PET-OMat-S (machine-learned potential) gives SrRh2Sn2 in I4/mmm a lowest zone-centre optic mode frequency (negative when imaginary) of 80.96 cm^-1.